First-principles data

[HSE06] CdB2O4 in P21/c: calculated direct gap Eg^dir = 5.10 eV, D_calc = 4.35 g/cm3
[HSE06] BiHg3O4I in R3: calculated direct gap Eg^dir = 2.66 eV
[HSE06] AgNbBr3Cl3 in C2, No. 5: calculated direct gap Eg^dir = 2.13 eV
[r2SCAN] K3Co4F13 in I4/mmm: calculated direct gap Eg^dir = 0.08 eV
[HSE06] KSbO2 in Ama2, No. 40: calculated direct gap Eg^dir = 4.28 eV
[HSE06] calcium selenate in I41/a, No. 88: calculated direct gap Eg^dir = 5.86 eV
[HSE06] Tl2PtI4 in P21/c: calculated direct gap Eg^dir = 2.08 eV
[HSEsol] tetragonal thallium indium ditelluride: calculated direct gap Eg^dir = 0.94 eV, calculated band gap with SOC = 0.70 eV, D_calc = 7.47 g/cm3, E_hull (compound itself excluded from the hull) = -76 meV/atom [measured: band gap = 0.86 eV (indirect)]
[PBE] NaMn3O6 in P1, No. 1: calculated direct gap Eg^dir = 0.60 eV
[HSE06] cubic double perovskite lead scandium tantalate: calculated direct gap Eg^dir = 3.65 eV
[HSE06] NaBaBi in P-62m: calculated direct gap Eg^dir = 0.84 eV, D_calc = 5.51 g/cm3, E_hull (compound itself excluded from the hull) = -77 meV/atom
[HSE06] Ba4BN3H2 in P-3m1, No. 164: calculated direct gap Eg^dir = 2.59 eV, D_calc = 4.46 g/cm3, E_hull (compound itself excluded from the hull) = 58 meV/atom
[HSE06] MnSn(BO3)2 in R-3, No. 148: calculated direct gap Eg^dir = 4.07 eV
[HSE06] LiTlF4 in I41/a: calculated direct gap Eg^dir = 4.94 eV
[HSE06] BaHf2SnO6 in R3m: calculated direct gap Eg^dir = 4.57 eV
[HSE06] silver antimony telluride in P3m1, No. 156: calculated direct gap Eg^dir = 1.07 eV, D_calc = 6.37 g/cm3 [measured: AgSbTe2 (Fm-3m): density = 7.12 g/cm³ (X-ray density)]
[HSE06] ScInSe2 in R-3m, No. 166: calculated direct gap Eg^dir = 1.52 eV
[HSE06] Ba2LaReO6 in I4/m, No. 87: calculated direct gap Eg^dir = 1.04 eV, D_calc = 7.34 g/cm3, E_hull (compound itself excluded from the hull) = 1 meV/atom
[HSE06] Ac2ZnTiO6 in Fm-3m, No. 225: calculated direct gap Eg^dir = 4.92 eV
[r2SCAN+rVV10] CsRuO3 in P-6m2, No. 187: calculated direct gap Eg^dir = 1.15 eV
[HSE06] Li3UO4 in I4/mmm, No. 139: calculated direct gap Eg^dir = 3.66 eV, D_calc = 6.44 g/cm3
[r2SCAN] A-type yttrium(III) oxide in P-3m1, No. 164: calculated direct gap Eg^dir = 5.20 eV [measured: Y2O3 (Ia-3): band gap = 5.6 eV (approximate)]
[HSE06] CaPoF6 in Fm-3m: calculated direct gap Eg^dir = 6.80 eV, D_calc = 3.54 g/cm3, E_hull (compound itself excluded from the hull) = -13 meV/atom
[r2SCAN+rVV10] Bi3Se4Br in C2/m, No. 12: calculated direct gap Eg^dir = 1.32 eV